hexagonal Hf2Zr3Ga3 in P63/mcm by DFT (r2SCAN) -> net magnetic moment μ 0.00 μB per atom
rhombohedral Rb2Co3Ni6In6Sn5 in R3m by r²SCAN+rVV10 -> formation enthalpy -0.16 eV atom⁻¹
6H-Ba3FeIr2O9 by r²SCAN+U -> rms thermal displacement of O atoms parallel to c at 298 K 0.089 angstrom, r.m.s. amplitude of thermal vibration of O transverse to the c-axis at T = 298 K 0.087 angstrom
orthorhombic Zr3Co2Ir in Cmmm by DFT (r2SCAN) -> G 64.5 GPa, modulus of elasticity in tension 170 GPa, negative ratio of transverse to axial strain 0.32, mass per unit volume 9.47 g cm⁻³, bulk modulus −V(∂P/∂V) 157 GPa, universal anisotropy index (5G_V/GR + KV/KR − 6) 0.12
Cr4As3 in Cm by DFT (r2SCAN) -> Cr 3d PDOS at EF (states/eV/Cr atom) 0.46, As 4s PDOS at EF (states/eV/As atom) 0.020, As 4p PDOS at EF (states/eV/As atom) 0.17
tetragonal Rb2CuBr4 in P4/mmm by r²SCAN+U+rVV10 -> ΔE_hull 19 meV per atom, mass per unit volume 3.65 g cm⁻³
tetragonal Pt4Ni5 in I4/mmm, (100) surface, 11.7 Å thick film by HSEsol (remark: doubtful: it includes the strain energy of another functional's geometry) -> surface energy σ 1.86 J/m2
chalcopyrite LiInSe2, free holes by r²SCAN + spin-orbit coupling -> (S²σ/τ)_max at T = 300 K 8.7 ×10¹⁰ W/(m K² s), (S²σ/τ)_max at T = 600 K 26 ×10¹⁰ W/(m K² s), (S²σ/τ)_max at T = 900 K 44 ×10¹⁰ W/(m K² s)